{"formula": "trigonal CsDyVBr6", "sg": "P312", "xc": "r2SCAN+U+rVV10", "remark": "4f levels left out", "energy above hull [meV/atom]": 53, "density [g/cm³]": 4.01, "net moment without 4f moments [μB per formula unit]": 3}
{"formula": "monoclinic K6Ti2OS6", "sg": "P21/c", "xc": "r2SCAN+rVV10", "energy above hull [meV/atom]": 0.0, "cohesive energy [eV/atom]": 4.20, "density [g/cm³]": 2.12}
{"formula": "trigonal Cs2ZrF6", "sg": "P-3m1", "xc": "r²SCAN", "energy above hull [meV/atom]": 0.0, "cohesive energy [eV/atom]": 5.06, "density [g/cm³]": 4.43}
{"formula": "orthorhombic KGa(PO4)F", "sg": "Pna21", "xc": "r²SCAN", "energy above hull [meV/atom]": 0.0, "cohesive energy [eV/atom]": 4.97, "density [g/cm³]": 3.53}
{"formula": "monoclinic PbCeF6", "sg": "P2/c", "xc": "r²SCAN", "energy above hull [meV/atom]": 0.0, "cohesive energy [eV/atom]": 4.99, "density [g/cm³]": 6.31, "formation energy with spin-orbit coupling [eV/atom]": -3.433}
{"formula": "orthorhombic C10H12Br6N4O", "sg": "Fdd2", "xc": "r2SCAN+rVV10", "energy above hull [meV/atom]": 218, "cohesive energy [eV/atom]": 4.30, "density [g/cm³]": 2.52}
{"formula": "Ag2F5", "sg": "P-1", "xc": "r²SCAN", "energy above hull [meV/atom]": 0.0, "cohesive energy [eV/atom]": 2.70, "density [g/cm³]": 5.29}
{"formula": "trigonal CsInThCl6", "sg": "P-31c", "xc": "r2SCAN+rVV10", "energy above hull [meV/atom]": 88, "cohesive energy [eV/atom]": 4.11, "density [g/cm³]": 3.34, "formation energy with spin-orbit coupling [eV/atom]": -2.147}
{"formula": "RbNaHgCl4", "sg": "P21/m", "xc": "r2SCAN+rVV10", "energy above hull [meV/atom]": 69, "cohesive energy [eV/atom]": 2.73, "density [g/cm³]": 3.73, "formation energy with spin-orbit coupling [eV/atom]": -1.596}
{"formula": "tavorite-type Fe(SO4)(OH)", "sg": "C2/c", "xc": "r2SCAN+U", "energy above hull [meV/atom]": 0.0, "density [g/cm³]": 3.29}
{"formula": "monoclinic Al2SiO5", "sg": "Pm", "xc": "r²SCAN", "energy above hull [meV/atom]": 57, "cohesive energy [eV/atom]": 6.41, "density [g/cm³]": 3.12, "measured": "Al2SiO5 (andalusite, Pnnm): density = 3.15 g/cm³"}
{"formula": "tetragonal PuOSe", "sg": "P4/nmm", "xc": "r²SCAN", "remark": "One compound that might be among its lowest competing phases, Pu3O3Se2 (structure by analogy, space group Pnma, with 32 atoms in its primitive cell), went uncalculated, so the energy above the hull may be too low", "energy above hull [meV/atom]": 0.0}